Calculations on LiMgAs [F-43m] with r²SCAN+rVV10 yield a density of 3.03 g/cm³, an energy above competing phases of -90 meV/atom and a cohesive energy of 3.05 eV/atom.
Calculations on Ba$_2$MnNbO$_6$ [Fm$\bar{3}$m, #225] with r²SCAN yield a density of 6.48 g/cm³ and a cohesive energy of 6.01 eV/atom.
With r²SCAN, we obtain for CaB$_2$C$_6$ [Amm2, #38] a density of 2.16 g/cm³, an energy above competing phases of 49 meV/atom and a cohesive energy of 6.88 eV/atom.
With GGA-PBEsol, we obtain for TaTiC$_2$ [P4/mmm, #123] a density of 10.01 g/cm³, a mean distance to the nearest neighbour of 2.179 Å, a mean distance from Ta to its 6 nearest neighbours of 2.189 Å and a mean distance from Ti to its 6 nearest neighbours of 2.189 Å.